First-principles data

spinel MgSc₂Se₄ by DFT-HSE06 => high-frequency relative permittivity 6.15, refr. index 2.48, birefringence δ 0.000, reflectance R (hν < Eg) 0.181, electronic polarizability volume 26.3 Å³ per formula unit
rhombohedral Zn₂CrV₃O₈ (space group R-3) by DFT-HSE06 => high-frequency relative permittivity 4.50, refr. index 2.12, birefringence δ 0.040, reflectance R (hν < Eg) 0.129, electronic polarizability volume 19.0 Å³ per formula unit
orthorhombic RbCdZrF₇ (space group Cmcm) by DFT-r2SCAN (remark: has imaginary modes) => high-frequency relative permittivity 2.25, refr. index 1.50, birefringence δ 0.021, reflectance R (hν < Eg) 0.040, electronic polarizability volume 11.3 Å³ per formula unit, maximum polar LO phonon wavenumber 601 cm-1
tetragonal KAuF₄ (space group I4/mcm) by DFT-r2SCAN => high-frequency relative permittivity 2.28, ionic permittivity 1.93, refr. index 1.51, birefringence δ 0.043, reflectance R (hν < Eg) 0.041, electronic polarizability volume 7.31 Å³ per formula unit
tetragonal CuAuGa₂S₄ (space group I-4) by DFT-HSE06 => high-frequency relative permittivity 6.89, refr. index 2.63, birefringence δ 0.034, reflectance R (hν < Eg) 0.201, electronic polarizability volume 25.1 Å³ per formula unit
y-Y₂Si₂O₇ by DFT-r2SCAN => high-frequency relative permittivity 3.10, ionic permittivity 6.21, refr. index 1.76, birefringence δ 0.014, reflectance R (hν < Eg) 0.076, electronic polarizability volume 13.9 Å³ per formula unit; vs experiment: Y2Si2O7 (phase not stated): refractive index 1.738 (at 589 nm, middle principal value)
orthorhombic TiRu₇O₁₆ (space group Immm) by DFT-HSE06 => high-frequency relative permittivity 9.72, refr. index 3.12, birefringence δ 0.077, reflectance R (hν < Eg) 0.264, electronic polarizability volume 44.9 Å³ per formula unit
LiSrP (space group P63/mmc) by DFT-HSE06 => high-frequency relative permittivity 6.86, refr. index 2.62, birefringence δ 0.232, reflectance R (hν < Eg) 0.200, electronic polarizability volume 10.5 Å³ per formula unit
triclinic BiInTa₂O₈ (space group P-1) by DFT-r2SCAN => high-frequency relative permittivity 5.25, ionic permittivity 33.5, refr. index 2.29, birefringence δ 0.085, reflectance R (hν < Eg) 0.154, electronic polarizability volume 21.4 Å³ per formula unit
sulvanite-type Cu₃VTe₄ by r2SCAN and r2SCAN+rVV10 => high-frequency relative permittivity 10.7, ionic permittivity 0.77, refr. index 3.27, birefringence δ 0.000, reflectance R (hν < Eg) 0.282, electronic polarizability volume 36.4 Å³ per formula unit
monoclinic Sr₂Al₂SiO₇ (space group P2₁) by DFT-r2SCAN => high-frequency relative permittivity 2.79, ionic permittivity 4.78, refr. index 1.67, birefringence δ 0.002, reflectance R (hν < Eg) 0.063, electronic polarizability volume 14.5 Å³ per formula unit
monoclinic HfTiS₄ (space group P2/m) by DFT-HSE06 => high-frequency relative permittivity 8.92, refr. index 2.99, birefringence δ 0.960, reflectance R (hν < Eg) 0.248, electronic polarizability volume 21.6 Å³ per formula unit